1. SnP2O7 (P-1): r2SCAN shifted to the HSE06 gap direct optical absorption onset E$_{onset}$ at 1 μm⁻¹ 6.97 eV, theoretical blueshift of the absorption onset from the bandgap 0.70 eV, direct optical absorption onset E$_{onset}$ at 10 μm⁻¹ 7.32 eV, direct optical absorption coefficient α at λ = 589 nm 0.00 per μm, limiting efficiency of a 0.5-micrometre-thick solar cell based on the direct absorption spectrum 0.0 %
2. C$_3$H$_{14}$F$_2$N$_2$O$_{13}$S$_2$U$_2$ (P2$_1$): r2SCAN+rVV10 shifted to the HSE06 gap direct optical absorption onset E$_{onset}$ at 1 μm⁻¹ 4.44 eV, theoretical blueshift of the absorption onset from the bandgap 0.02 eV, direct optical absorption onset E$_{onset}$ at 10 μm⁻¹ 4.59 eV, direct optical absorption coefficient α at λ = 589 nm 0.00 per μm, limiting efficiency of a 0.5-micrometre-thick solar cell based on the direct absorption spectrum 0.0 %